First-principles data

Compound	Symmetry	System	Theory	Result
Zn2Si2PSb3	C2	-	r²SCAN	lowest zone-center optical phonon frequency (negative if imaginary) 68.03 1/cm
ZnTiN2 (zinc titanium nitride)	I-42d	under +2.25% shear between [001] and [100]	DD-PBE0	calculated direct band gap 3.549 eV
hP12-tungsten diboride	-	-	HSEsol	shear modulus of a randomly oriented polycrystal 259 GPa; polycrystalline Young's modulus E 626 GPa; orientation-averaged Poisson's ratio 0.209; elastic stiffness constant C11 662 GPa; elastic stiffness constant C12 157 GPa; elastic stiffness constant C13 202 GPa
AuGaO2	R-3m	at 10 GPa	HSE	average volume per atom 11.4 Å³ per atom
SrLaPt2Zn2	P-3m1	-	r²SCAN	magnitude of the La quadrupole coupling constant 21.6 MHz; highest ν_NQR(La) 4.63 MHz; electric field gradient Vzz at Zn 9.95 ×10²¹ V/m²; EFG asymmetry parameter η at the Zn site 0.00; magnitude of the Zn quadrupole coupling constant 29.3 MHz; highest ν_NQR(Zn) 8.80 MHz
orthorhombic calcium metagermanate perovskite	-	hole carriers	HSE06 + SOC	Seebeck coefficient (1e+18 cm⁻³ doping, 300 K) 668 uV/K; Seebeck coefficient (1e+19 cm⁻³ doping, 300 K) 470 uV/K; Seebeck coefficient (1e+20 cm⁻³ doping, 300 K) 276 uV/K; Seebeck coefficient (1e+21 cm⁻³ doping, 300 K) 120 uV/K
Hf2MnCo6	Fmmm	-	r²SCAN	Fermi-level DOS including spin-orbit effects 0.65 per eV per atom; SOC-corrected cohesive energy 5.01 eV/atom
Cu5(SeO3)4Cl2	P21/c	-	r2SCAN+U	number of 2p electrons per oxygen atom in filled states 5.0; centroid of the occupied O 2p PDOS (E_VBM = 0) -3.08 eV